First-principles data

HSE06 predicts that SrMgSi [Pnma] (+2% [100] uniaxial strain, lateral dimensions fixed) has a mean nearest-neighbour (NN) spacing of 2.947 Å, a shortest Mg–neighbor distance in the first coordination shell of 2.784 Å and a longest Mg–neighbour distance in the first coordination sphere of 2.978 Å.

HSE06+D3 predicts that TiSn2S4Se2 [Cm] (lattice parameters set to ZrSn2S4Se2 values) has a mean nearest-neighbour (NN) spacing of 2.527 Å and a mean distance d_avg of the 6 nearest atoms from the Ti site of 2.500 Å.

HSE06+D3 gives Sb2Ga2SSe5 [Cm] (+1.5% uniaxial strain along [001], other dimensions held) a mean nearest-neighbour (NN) spacing of 2.578 Å, a shortest Ga–neighbor distance in the first coordination shell of 2.476 Å and a longest Ga–neighbour distance in the first coordination sphere of 2.634 Å.

r2SCAN predicts that LaSc5O9 [Cm] (-2.4% [010] uniaxial strain, lateral dimensions fixed) has a mean nearest-neighbour (NN) spacing of 2.085 Å, a shortest La–neighbor distance in the first coordination shell of 2.262 Å and a longest La–neighbour distance in the first coordination sphere of 2.572 Å.

PBEsol predicts that SrPt4Sn [F-43m] (lattice parameters set to SrAu4Sn values) has a mean nearest-neighbour (NN) spacing of 2.959 Å and a mean distance d_avg of the 6 nearest atoms from the Pt site of 2.807 Å.

r2SCAN gives RaAuSeF [P4/nmm] (lattice parameters set to RaAuSF values) a mean nearest-neighbour (NN) spacing of 2.718 Å and a mean distance d_avg of the 4 nearest atoms from the Se site of 2.747 Å.

r2SCAN gives Cd3SnTe3S [Cm] (lattice parameters set to Pb3SnTe3S values) a mean nearest-neighbour (NN) spacing of 2.753 Å and a mean distance d_avg of the 6 nearest atoms from the Cd site of 3.211 Å.

r2SCAN predicts that MgCu4Sn [F-43m] (-2.25% uniaxial strain along [001], other dimensions held) has a mean nearest-neighbour (NN) spacing of 2.572 Å, a shortest Cu–neighbor distance in the first coordination shell of 2.436 Å and a longest Cu–neighbour distance in the first coordination sphere of 2.486 Å.

PBEsol gives a (0 1 0)-oriented Ag2Cu3In surface [Cm] (film thickness 6.1 Å) a mean nearest-neighbour (NN) spacing of 2.478 Å, a height difference between the highest and lowest nuclei in the film of 5.815 Å and a minimum distance between any two atoms of 2.371 Å.

r2SCAN predicts that CaS [P63/mmc] (+1% uniaxial strain along [11-20], other dimensions held) has a mean nearest-neighbour (NN) spacing of 2.871 Å, a shortest S–neighbor distance in the first coordination shell of 2.871 Å and a longest S–neighbour distance in the first coordination sphere of 2.879 Å.

r2SCAN gives YScTaNbO8 [P2] (+3% [100] uniaxial strain, lateral dimensions fixed) a mean nearest-neighbour (NN) spacing of 1.975 Å, a shortest Y–neighbor distance in the first coordination shell of 2.229 Å and a longest Y–neighbour distance in the first coordination sphere of 2.391 Å.

r2SCAN gives LuSb2O4Cl [P4/mmm] (+2.4% (100) biaxial strain, out-of-plane dimension fixed) a mean nearest-neighbour (NN) spacing of 2.336 Å, a shortest Sb–neighbor distance in the first coordination shell of 2.154 Å and a longest Sb–neighbour distance in the first coordination sphere of 2.180 Å.

r2SCAN predicts that a (0 0 1)-oriented Ti5MnPt6 surface [Immm] (film thickness 5.9 Å) (remark: doubtful) has a mean nearest-neighbour (NN) spacing of 2.724 Å, a height difference between the highest and lowest nuclei in the film of 4.202 Å and a minimum distance between any two atoms of 2.679 Å.

PBEsol predicts that a film with its surfaces parallel to the (0001) planes of Sc2Ni6Si (thickness ≈ 11 Å, indices referred to the ordered cell, Pd substituted for the outermost Ni) has a mean nearest-neighbour (NN) spacing of 2.392 Å, a height difference Δz between the highest and lowest atoms of 9.028 Å and a distance from a substituted site to the nearest host atom in the film of 2.402 Å.

r2SCAN predicts that the (010) surface of Ba2Pt2In [C2/c] (6.2 Å film) has a mean nearest-neighbour (NN) spacing of 2.804 Å, a height difference between the highest and lowest nuclei in the film of 5.035 Å and a minimum distance between any two atoms of 2.596 Å.

r2SCAN gives AuCuAl [P3m1] (lattice parameters set to AuCuZn values) a mean nearest-neighbour (NN) spacing of 2.563 Å and a mean distance d_avg of the 11 nearest atoms from the Al site of 2.739 Å.